Simulation summary

At the DD-r²SCANH with spin-orbit coupling level, CsKCdO2 (C2/c) shows a theoretical Eg of 3.8 eV.